First-principles data

* BaAgF4 [C2/c]: r²SCAN distance to the convex hull 43 meV per atom, cohesive energy per atom 4.12 eV per atom, density 5.45 g/cm3